DFT results

crystal & space group & functional & result \\
\hline
tetragonal thorium nitride chloride & P4/nmm & r²SCAN+D3(BJ)-ATM & cell volume V (Z = 2) 116.1 Å³ \\
monoclinic GaIn2N3 & Cm & PET-OMat-S (machine-learned potential) & cell volume V 348.9 Å³; number of atoms in the cell 24 \\